tetragonal InNi<sub>2</sub>CoC [P4/mmm] / HSE06 / computed bandgap energy: 0.00 eV
monoclinic OsAg<sub>3</sub>Br<sub>2</sub>Cl<sub>6</sub> [C2/m] / HSE06 / computed bandgap energy: 0.49 eV